Simulation summary

triclinic C6H10INO2 (space group P-1) was studied in r²SCAN+rVV10, where its mean Bader basin volume (C) equals 7.4 Å³, its mean Bader basin volume (H) equals 5.9 Å³, its mean Bader basin volume (O) equals 15.7 Å³, its mean Bader basin volume (N) equals 13.9 Å³ and its mean Bader basin volume (I) equals 44.5 Å³.